DFT results

crystal & symmetry & system & functional & remark & result \\
\hline
monoclinic ZrO2 & P21/c & interstitial Al, in the growth that favours it most & r²SCAN with HSE06 band edges & further charges may be stable & E_f(q = +3, EF = E_VBM) -8.88 eV; E_f(q = +2, EF = E_VBM) -4.69 eV; E_f(q = +1, EF = E_VBM) -0.27 eV \\
Cu2CdGeSe2S2 & C2 & interstitial H, in the growth that favours it most & r²SCAN with HSE06 band edges & - & E_f(q = +1, EF = E_VBM) 0.92 eV; E_f(q = -1, EF = E_VBM) 3.08 eV \\
2H-molybdenum ditelluride & P6₃/mmc & Co_{Mo} center, in the growth limit that most favours this defect & r²SCAN+rVV10 with HSE06 band edges & - & E_f(q = +2, EF = E_VBM) 1.55 eV; E_f(q = +1, EF = E_VBM) 1.43 eV; E_f(q = 0, EF = E_VBM) 1.79 eV; E_f(q = -1, EF = E_VBM) 2.55 eV; E_f(q = -2, EF = E_VBM) 3.69 eV; E_f(q = -3, EF = E_VBM) 5.22 eV \\
akimotoite (magnesium metasilicate) & R3̄ & Yb_{Mg} center, in the growth limit that most favours this defect & r²SCAN with HSE06 band edges & - & E_f(q = +2, EF = E_VBM) -2.97 eV; E_f(q = +1, EF = E_VBM) -2.44 eV; E_f(q = 0, EF = E_VBM) 2.23 eV \\